r²SCAN run on Ca2 Hf1 N4 Pu1 [P2/m, no. 10] finished: E above hull = 18 meV per atom, atomisation energy per atom = 5.73 eV atom⁻¹, electronic DOS g(E_F) = 0.005 per eV per atom, bare Sommerfeld coefficient = 0.088 mJ/(mol K²), theoretical density = 8.28 g cm⁻³, spin-orbit-corrected formation energy per atom = -1.633 eV atom⁻¹
r²SCAN run on Ga2 Pt4 Y3 [C2/m, no. 12] finished: E above hull = 77 meV per atom, atomisation energy per atom = 5.67 eV atom⁻¹, electronic DOS g(E_F) = 0.49 per eV per atom, bare Sommerfeld coefficient = 10.35 mJ/(mol K²), theoretical density = 10.78 g cm⁻³, spin-orbit-corrected formation energy per atom = -1.120 eV atom⁻¹
r²SCAN run on melt-quenched amorphous Fe74B16Mo10 (remark: a learned potential made the glass) finished: phonon entropy at 300 K = 3.15 k_B per atom, ZPE = 45.5 meV per atom
r2SCAN+rVV10 run on Ni1 Pd1 Te2 [Immm, no. 71] finished: E above hull = 84 meV per atom, atomisation energy per atom = 3.80 eV atom⁻¹, electronic DOS g(E_F) = 0.39 per eV per atom, bare Sommerfeld coefficient = 3.68 mJ/(mol K²), theoretical density = 7.69 g cm⁻³, spin-orbit-corrected formation energy per atom = -0.206 eV atom⁻¹
r2SCAN+rVV10 run on glassy Se57As17Ge14Te12 (remark: a learned potential made the glass) finished: phonon entropy at 300 K = 5.06 k_B per atom, ZPE = 26.1 meV per atom
r²SCAN run on Gd1 Ni5 [P6/mmm, no. 191] finished: E above hull = 0.0 meV per atom, atomisation energy per atom = 4.82 eV atom⁻¹, electronic DOS g(E_F) = 0.71 per eV per atom, bare Sommerfeld coefficient = 10.02 mJ/(mol K²), theoretical density = 9.34 g cm⁻³; vs experimental value: density = 9.07 g/cm³ (CaCu5 type, X-ray density from lattice constants)
r²SCAN run on N6 Si2 Sr5 [C2/c, no. 15] finished: C_V at 50 K = 57 J/(mol K), C_V at 100 K = 125 J/(mol K), C_V at 200 K = 205 J/(mol K), C_V at 298 K = 250 J/(mol K), C_V at 600 K = 300 J/(mol K), C_V at 1000 K = 315 J/(mol K)
r²SCAN run on Cu3Al [P63/mmc] finished: E above hull = 0.0 meV per atom, atomisation energy per atom = 4.02 eV atom⁻¹, electronic DOS g(E_F) = 0.30 per eV per atom, bare Sommerfeld coefficient = 2.84 mJ/(mol K²), theoretical density = 7.49 g cm⁻³
r²SCAN run on Al2 In1 N4 Y1 [I-4, no. 82] finished: lowest zone-center optical phonon frequency (negative if imaginary) = 169.4 cm-1, average linear thermal expansion coefficient at 300 K = 3.036 ppm/°C, overall Grueneisen parameter (T = 300 K) = 0.656, isobaric heat capacity C_p at T = 300 K = 140.96 J/(mol K), third-law entropy at 298.15 K = 128.96 J/(mol K)
PBEsol+DMFT run on MgRh2Si [Cmcm] finished: electronic specific heat coefficient = 4.620 mJ/(mol K²)
r²SCAN run on La3Au5 [Fdd2] finished: E above hull = 42 meV per atom, atomisation energy per atom = 4.46 eV atom⁻¹, electronic DOS g(E_F) = 0.61 per eV per atom, bare Sommerfeld coefficient = 11.52 mJ/(mol K²), theoretical density = 11.49 g cm⁻³, spin-orbit-corrected formation energy per atom = -0.868 eV atom⁻¹
r2SCAN, quasi-harmonic to first order, at constant pressure, with the electrons' part, if any run on B2 Ca3 Rh7 [R-3m, no. 166] finished: r2SCAN isobaric heat capacity at 300 K = 283 J/(mol K)